Simulation summary

ZnAl₂SiN₄ in I4̄2m, #121, on the lattice of ZnAl2GeN4
functional: r2SCAN
calculated electronic band gap: 3.8 eV